Calculated properties

| Formula | Space group | Case | Theory | Remark | Result |
|---|---|---|---|---|---|
| BaSr3F8 | Pm-3m, #221 | v_Sr | r2SCAN with HSE06 band edges | further charges may be stable | unpaired electrons (charge -1) 1; unpaired electrons (charge -2) 0.00 |
| α-PbO | - | Pb_i | r2SCAN+rVV10 with HSE06 band edges | further charges may be stable | unpaired electrons (charge +2) 0.00; unpaired electrons (charge 0) 2; unpaired electrons (charge -1) 1; unpaired electrons (charge -2) 0.00 |
| SrZrF6 | Cmme, #67 | O_F, lattice site 8m, reduced coordinates (0, 0.08, 0.15) | r2SCAN with HSE06 band edges | - | unpaired electrons (charge +3) 0.00; unpaired electrons (charge +2) 1; unpaired electrons (charge 0) 1; unpaired electrons (charge -1) 0.00 |
| CdBeTe2 | I-42d, #122 | Te_i | r2SCAN+rVV10 with HSE06 band edges | - | unpaired electrons (charge +2) 0.00; unpaired electrons (charge +1) 1; unpaired electrons (charge 0) 0.00; unpaired electrons (charge -1) 1; unpaired electrons (charge -2) 0.00 |
| monoclinic Ga2S3 | - | v_S, on the 4a site, fractional coordinates 0.2, 0.09, 0.63 | r2SCAN with HSE06 band edges | - | unpaired electrons (charge +2) 0.00; unpaired electrons (charge 0) 0.00; unpaired electrons (charge -1) 1; unpaired electrons (charge -2) 0.00 |
| Ca2ZrTiSi2O10 | P-1, #2 | v_Si | r2SCAN with HSE06 band edges | further charges may be stable | unpaired electrons (charge +4) 2; unpaired electrons (charge +3) 1; unpaired electrons (charge +1) 1; unpaired electrons (charge 0) 2; unpaired electrons (charge -3) 1; unpaired electrons (charge -4) 0.00 |
| Zn2VN3 | Cmc21 | N on Zn's site | r2SCAN with HSE06 band edges | - | unpaired electrons (charge +3) 0.00; unpaired electrons (charge +1) 0.00; unpaired electrons (charge 0) 1; unpaired electrons (charge -1) 0.00 |
| Nd(SO4)(OH) | P21/c, #14 | v_H | r2SCAN with HSE06 band edges | - | unpaired electrons (charge +1) 0.00; unpaired electrons (charge 0) 1; unpaired electrons (charge -1) 0.00 |
| Ba2ZnMoO6 | Fm-3m, #225 | Co_Zn | r2SCAN with HSE06 band edges | further charges may be stable | unpaired electrons (charge +3) 2; unpaired electrons (charge +2) 3; unpaired electrons (charge +1) 4; unpaired electrons (charge 0) 3; unpaired electrons (charge -1) 2 |
| Ag3Cu3P2S8 | P1, #1 | S_i | r2SCAN with HSE06 band edges | - | unpaired electrons (charge +1) 1; unpaired electrons (charge 0) 0.00; unpaired electrons (charge -2) 0.00 |
| CuPt-ordered GaAlAs2 | R3m | interstitial As | r2SCAN with HSE06 band edges | further charges may be stable | unpaired electrons (charge +3) 0.00; unpaired electrons (charge +1) 0.00; unpaired electrons (charge 0) 1; unpaired electrons (charge -1) 0.00 |
| beta-Y(BH4)3 | - | Si_B | r2SCAN with HSE06 band edges | - | unpaired electrons (charge +1) 0.00; unpaired electrons (charge 0) 1; unpaired electrons (charge -1) 0.00 |
| Nb3Sb2Te5 | I-43m | interstitial H | r2SCAN with HSE06 band edges | - | unpaired electrons (charge +1) 0.00; unpaired electrons (charge 0) 1 |
| RuPSe | P21/c, #14 | v_Ru | r2SCAN with HSE06 band edges | further charges may be stable | unpaired electrons (charge +1) 1; unpaired electrons (charge 0) 2; unpaired electrons (charge -1) 1; unpaired electrons (charge -2) 0.00 |
| ZnRh2O4 spinel | - | F_O | r2SCAN with HSE06 band edges | - | unpaired electrons (charge +1) 0.00; unpaired electrons (charge 0) 1; unpaired electrons (charge -1) 0.00 |
| α-YSF | P4/nmm | Eu on Y's site | r2SCAN with HSE06 band edges | - | unpaired electrons (charge 0) 6; unpaired electrons (charge -1) 7 |
| GaAl3O6 | R-3, #148 | O_i | r2SCAN with HSE06 band edges | further charges may be stable | unpaired electrons (charge +2) 0.00; unpaired electrons (charge +1) 1; unpaired electrons (charge 0) 0.00; unpaired electrons (charge -2) 0.00 |
| ZnGa2GeN4 | I-42m | Ga vacancy | r2SCAN with HSE06 band edges | - | unpaired electrons (charge +3) 0.00; unpaired electrons (charge +2) 1; unpaired electrons (charge +1) 0.00; unpaired electrons (charge 0) 3; unpaired electrons (charge -1) 2; unpaired electrons (charge -2) 1 |
| LaCuS2 | P21/c | Cu on La's site | r2SCAN with HSE06 band edges | - | unpaired electrons (charge 0) 0.00; unpaired electrons (charge -1) 1; unpaired electrons (charge -2) 0.00 |
| BaHI3O9 | P21/c, #14 | v_O, 4e (0.23, 0.63, 0.49) | r2SCAN with HSE06 band edges | further charges may be stable | unpaired electrons (charge +2) 0.00; unpaired electrons (charge +1) 1; unpaired electrons (charge 0) 0.00 |
| LuBiO3 | Pnma, #62 | Pb_Bi | r2SCAN with HSE06 band edges | - | unpaired electrons (charge +1) 0.00; unpaired electrons (charge 0) 1; unpaired electrons (charge -1) 0.00 |
| SrSnSi3O9 | P-6c2, #188 | H_i | r2SCAN with HSE06 band edges | - | unpaired electrons (charge +1) 0.00; unpaired electrons (charge 0) 1; unpaired electrons (charge -1) 0.00 |
| CaSi(BO3)2 | R-3, #148 | Be_B | r2SCAN with HSE06 band edges | further charges may be stable | unpaired electrons (charge +2) 1; unpaired electrons (charge 0) 1; unpaired electrons (charge -1) 0.00 |
| clinobarylite (BaBe2Si2O7) | - | v_Be | r2SCAN with HSE06 band edges | further charges may be stable | unpaired electrons (charge +3) 1; unpaired electrons (charge +2) 0.00; unpaired electrons (charge 0) 0.00; unpaired electrons (charge -1) 1; unpaired electrons (charge -2) 0.00 |